{"compound": "orthorhombic AlB2N3", "space_group": "Imm2", "method": "DD-RSH-CAM", "calculated bandgap energy [eV]": 5.32}
{"compound": "tetragonal SnSe2", "space_group": "I-42d", "system": "in the GeSe2 lattice", "method": "HSE06", "calculated bandgap energy [eV]": 2.06, "measured": "unstrained SnSe2 (P-3m1): band gap = 1.05 eV (approximate value)"}
{"compound": "cubic BaCoIn3", "space_group": "Pm-3m", "system": "in the BaRuIn3 lattice", "method": "PBEsol", "calculated bandgap energy [eV]": 0.00}
{"compound": "rhombohedral BiTiS2", "space_group": "R-3m", "method": "r2SCAN", "calculated bandgap energy [eV]": 0.00}